Computed values

We ran HSE on Ru2CuAl3 (space group #65) (lattice fixed to that of Ru2AuAl3) and found that its lowest zone-centre optic mode frequency (negative when imaginary) is 135.2 cm-1.
We ran r2SCAN+U on MgCrSiO5 (space group #15) and found that its chromium 3d occupation number per atom is 3.9, its centroid of the occupied Cr 3d PDOS (E_VBM = 0) is -3.11 eV, its silicon 3p occupation number per atom is 0.9, its centroid of the occupied Si 3p PDOS (E_VBM = 0) is -4.86 eV, its oxygen 2p occupation number per atom is 5.1 and its centroid of the occupied O 2p PDOS (E_VBM = 0) is -3.27 eV.